Compound & Symmetry & System & Theory & Remark & Result \\
\hline
Sc2(SO4)3 & R-3c & electrons & HSE06 + SOC & The electrons are so heavy that they may hop rather than move in bands, which the calculation assumes & absolute Seebeck coefficient S(T = 600 K) at doping level N = 1e+18 cm⁻³ -821 μV/K; absolute Seebeck coefficient S(T = 600 K) at doping level N = 1e+19 cm⁻³ -623 μV/K; absolute Seebeck coefficient S(T = 600 K) at doping level N = 1e+20 cm⁻³ -425 μV/K; absolute Seebeck coefficient S(T = 600 K) at doping level N = 1e+21 cm⁻³ -232 μV/K \\
glassy SiBON (24.7 at.% Si, 12.2 at.% B, 54.3 at.% O and 8.8 at.% N) & - & - & r2SCAN+rVV10 & a learned potential made the glass & average Born effective charge of B 2.12 e; average Born effective charge of N -1.88 e; average Born effective charge of O -1.64 e; average Born effective charge of Si 3.22 e \\
C$_{20}$H$_{13}$ClO$_2$S & #2 & - & r2SCAN + SOC & - & r2SCAN band gap with spin-orbit coupling 2.72 eV \\
Ga$_3$In$_2$Sr$_3$ & #63 & - & r2SCAN & - & modulus of elasticity in shear 29.8 GPa; Young's modulus E 71.9 GPa; ν 0.21; density 5.27 g/cm^3; inverse volume compressibility 40.9 GPa; universal anisotropy factor A$_U$ 0.12 \\
Ag$_3$Al$_5$ & #42 & - & PBEsol & without LO-TO splitting & highest-frequency Γ mode without LO–TO splitting 303 1/cm \\
Sr2YCu2NbO8 & P4/mmm & - & r2SCAN & - & number of 2p electrons per oxygen atom in filled states 5.1; normalized first moment of the occupied O 2p projected density of states about the VBM -3.34 eV \\
KO$_2$PaSe & #99 & - & HSE06 & - & calculated energy band gap 2.99 eV \\
GaCrNbO6 & P42nm & - & r2SCAN+U & - & mean net atomic charge of Ga from Bader analysis 2.05 e; mean net atomic charge of Cr from Bader analysis 2.12 e; mean net atomic charge of Nb from Bader analysis 2.92 e; mean net atomic charge of O from Bader analysis -1.18 e \\